formula & space group & method & K_0 [GPa] \\
\hline
Al4FeLa2Ge2 & No. 139 & DFT-r2SCAN & 77 \\
OsAlO4 & No. 113 & DFT-r2SCAN & 249 \\
Ru6TiSi5 & No. 65 & DFT-r2SCAN & 274 \\
IrRhV2 & No. 38 & DFT-r2SCAN & 252 \\